formula & symmetry & system & functional & net moment [μB/atom] \\
\hline
RhCo$_6$ & C2/m & +1.5% biaxial strain in the (001) plane, other dimensions held & GGA-PBEsol & 1.52 \\
YCoC & P42/mmc & - & HSE & 0.64 \\
Co$_2$CrGaO$_6$ & R3 & +0.8% biaxial strain in the (0001) plane & WC & 0.30 \\
Hf2Co2Ir2ZnAl & P-4m2 & - & r²SCAN & 0.00 \\
Ba4Hf3RuO12 & P4/mmm & - & BEEF-vdW & 0.11 \\
Mn$_2$Co$_4$Zn$_3$ & P$\bar{3}$m1 & - & r²SCAN & 1.33 \\
Ba$_2$ScCrN$_4$ & C2/m & - & r²SCAN & 0.00 \\
La$_4$B$_2$N$_5$ & C2/m & - & optB86b-vdW & 0.00 \\
CrMoAg$_6$S$_8$ & Amm2 & - & r²SCAN & 0.12 \\
V$_3$O$_2$F$_5$ & Immm & - & r2SCAN+U & 0.00 \\
VP3O9 & P212121 & - & r2SCAN+U & 0.15 \\
La6PdTe2 & P-62m & - & r2SCAN+rVV10 & 0.03 \\